Calculated properties

When MgZn3STe3 (Amm2) is calculated with r2SCAN, the unit cell volume is 437.9 Å³ and the number of formula units Z is 2. We ran LDA on GaPtTa (P6₃/mmc, hexagonal) and found that its unit cell volume (Z = 2) is 91.19 Å³.